Calculated properties

At the r²SCAN level, tetragonal La2Ti2O5S2 (space group I4/mmm) shows a conduction-band effective mass of 0.94 m_e.
At the BEEF-vdW level, C13H17F2N5O2Pt (space group P-1) (remark: doubtful) shows a conduction-band effective mass of 3.55 m_e.
At the r²SCAN level, hexagonal Mg3Ir2CuIn3 (space group P-62m) shows an unscreened plasma frequency of 4.82 eV, a √⟨v_F²⟩ of 6.35 ×10⁵ m/s, an electrical resistivity times electron MFP of 14.4 ×10⁻¹⁶ Ω m², a minimum unscreened plasma frequency of 4.39 eV, a highest plasma frequency ω_p in any direction of 5.03 eV and a product of bulk resistivity and mean free path (ρ_0λ) along the optimal axis of 14.4 ×10⁻¹⁶ Ω m².
At the r2SCAN+rVV10 level, tetragonal BaAg2Se2 (space group I41/amd) shows an average Bader volume of Ag of 26.2 Å3, an average Bader volume of Ba of 26.8 Å3 and an average Bader volume of Se of 32.4 Å3.